DFT results

CsTlRuBr6 [F-43m, cubic] was studied in SevenNet-l3i5 (machine-learned potential), where its unit cell volume equals 1236 Å³ and its number of atoms in the cell equals 36.
ordered Hg0.75Cd0.25S0.5Se0.5 [Cmm2, orthorhombic] was studied in B1WC, where its conventional cell volume (16 atoms) equals 427.8 Å³ and its volume per atom equals 26.74 Å³.
Within DFT (PBEsol), A15 Mo3Ga [Pm-3n, cubic] is found to have a conventional cell volume of 118.6 Å³ and a number of formula units Z of 2.
Within PBEsol+D3(BJ), SrCa3Ge2O8 [Pm] is found to have a cell volume of 167.3 Å³ and a number of atoms in the cell of 14.
Within DFT (PBEsol), CoNi3Pt4 [I4/mmm, tetragonal] is found to have a cell volume V (16 atoms) of 205.9 Å³.
Within DFT (r2SCAN), Sr3Ga4O9 [P-1, triclinic] is found to have a conventional cell volume (32 atoms) of 484.5 Å³.
Pd3PtTe6 [R3m, rhombohedral] was studied in DFT (PBEsol), where its cell volume V (hexagonal axes, Z = 3) equals 693.9 Å³ and its volume per atom equals 23.13 Å³.
ScBr2Cl [C2/m, monoclinic] was studied in rVV10, where its conventional cell volume (Z = 4) equals 467.3 Å³.
CoAs2 [P21/c] was studied in DFT (PBEsol), where its volume of the conventional unit cell (Z = 4) equals 180.4 Å³.
Within DFT (PBEsol), MgCrO4 [Cmcm, orthorhombic] is found to have a cell volume V of 291.1 Å³ and a number of formula units Z of 4.
Within r2SCAN+rVV10, K2HgS2 [Pbcm, orthorhombic] is found to have a cell volume of 594.4 Å³ and a number of atoms in the cell of 20.
Within SCAN, Mg4ZrAg [P4/mmm] is found to have a cell volume V of 123.1 Å³ and a number of formula units Z of 1.
TaV3Ir2Co4 [Cmmm, orthorhombic] was studied in DFT (r2SCAN), where its cell volume equals 500.4 Å³ and its number of atoms in the cell equals 40.
Within r2SCAN+rVV10, LiBaBi [P63/mmc] is found to have a conventional cell volume (Z = 2) of 198.1 Å³.
Be3CaO4 [I-42m, tetragonal] was studied in r2SCAN+rVV10, where its conventional cell volume (Z = 2) equals 137.7 Å³.
W2S3Te [Pmn21] was studied in rev-vdW-DF2, where its cell volume equals 241.1 Å³ and its number of atoms in the cell equals 12.
KAgCdSeS [P-1, triclinic] was studied in hybrid DFT (HSE06), where its cell volume equals 292.7 Å³ and its number of atoms in the cell equals 10.
Ge4SO7 [R3, rhombohedral] was studied in DFT (r2SCAN), where its conventional cell volume (hexagonal axes, 36 atoms) equals 360.0 Å³.
Within DFT (r2SCAN), defect chalcopyrite HgAl2S4 is found to have a volume of the conventional unit cell (14 atoms) of 319.1 Å³ and a volume per atom of 22.79 Å³.
Al2O2Se [I4/mmm, tetragonal] was studied in MACE-MPA-0 (machine-learned potential), where its unit-cell volume (Z = 2) equals 124.5 Å³.
Pd2Ni2SnGe [P-1] was studied in hybrid DFT (HSE06), where its unit cell volume equals 175.6 Å³ and its number of formula units Z equals 2.
NbWMo2 [Cmmm, orthorhombic] was studied in DFT (PBEsol), where its unit cell volume (Z = 2) equals 127.2 Å³.
Within DFT (PBEsol), AgNa2Cl3 [P-3m1] is found to have a volume of the conventional unit cell of 128.0 Å³ and a number of atoms in the cell of 6.
Within DFT (PBEsol), HfZrSi2O8 [Amm2, orthorhombic] is found to have a volume of the unit cell of 269.5 Å³, a number of formula units Z of 2 and a volume per atom of 11.23 Å³.